{"formula": "monoclinic Ta2CoRhSn2", "sg": "Pm", "xc": "r2SCAN shifted to the HSE06 gap", "refractive index at 589 nm (along b)": 5.83, "refractive index at 589 nm (at 3° from a)": 5.89, "refractive index at 589 nm (nearly perpendicular to the ab plane)": 5.98}